Calculated properties

1. ordered HgTeSe1.5S0.5 in #8, ε_biax = -1.5% in the (001) plane: r2SCAN+D3(BJ) unit-cell edge length a 14.06 Å, b 3.887 Å, lattice constant c 7.854 Å, volumetric mass density 7.311 g/cm3, average nearest-neighbour interatomic distance 2.549 Å, shortest Se–X distance (X in the first shell) 2.516 Å
2. Sc-Mn-Rh compound ScMnRh2 in #225, substitutional gold on the rhodium site (Au_Rh), 1-in-16 replacement: r²SCAN unit-cell edge length a 6.269 Å, average bond length at the dopant site (8 nearest neighbors) 2.774 Å, per-atom volume change ΔV/V_0 1.155 %